DFT results

crystal; space group; functional; result
Y₃Sc₃NiTe₂ (yttrium scandium nickel telluride); P6̄2m, #189; r²SCAN; "Vzz(Ni) 4.61 ×10²¹ V/m²; EFG asymmetry parameter η at the Ni site 0.00; absolute value of eQV_zz/h at the nickel nucleus 18.1 MHz; highest NQR transition frequency for Ni 9.03 MHz; Vzz(Te) -10.3 ×10²¹ V/m²; EFG asymmetry parameter η at the Te site 0.00"
BaSn2VF8; P-1; r2SCAN+U; "Vzz(V) -2.13 ×10²¹ V/m²; EFG asymmetry parameter η at the V site 0.11; absolute value of eQV_zz/h at the vanadium nucleus 2.67 MHz; highest NQR transition frequency for V 0.572 MHz"
PbCaTeO₆; P312, #149; r²SCAN; "Vzz(Te) 2.82 ×10²¹ V/m²; EFG asymmetry parameter η at the Te site 0.00; Vzz(O) -10.7 ×10²¹ V/m²; EFG asymmetry parameter η at the O site 0.92; absolute value of eQV_zz/h at the oxygen nucleus 6.62 MHz; highest NQR transition frequency for O 1.77 MHz"
V12RhSn3; Pmmm; r²SCAN; "Vzz(Rh) -0.61 ×10²¹ V/m²; EFG asymmetry parameter η at the Rh site 0.77"